- Hg2As3P (space group P21): perturbation theory (r2SCAN) ε_∞ (AMSET input) 14.1
- Cu1 Hf1 Te3 Tl1 (space group Pnma): perturbation theory (r2SCAN) ε_∞ (AMSET input) 13.1